Calculated properties

We ran EAM (force field) on Co4CuNi3 [P2/m] (-2% uniaxial strain along [010]) and found that its strain energy Es is 3.046 meV per atom and its uniaxial stress σ (positive in tension) is -4.573 GPa.
We ran SevenNet-l3i5 (machine-learned potential) on Ta8Co [I4/mmm] (-2% biaxial strain in the (001) plane) and found that its strain energy Es is 8.220 meV per atom and its mean in-plane stress σ∥ (positive = tensile) is -3.768 GPa.
We ran r2SCAN meta-GGA on Br2Cl2GeNa2 [Cmmm] (+2% uniaxial strain along [010]) and found that its strain energy Es is 1.084 meV per atom and its uniaxial stress σ (positive in tension) is 0.629 GPa.
We ran r2SCAN meta-GGA on Al3As2B2P3 [R3m] (-1.5% biaxial strain in the (0001) plane) and found that its strain energy Es is 5.341 meV per atom and its mean in-plane stress σ∥ (positive = tensile) is -3.283 GPa.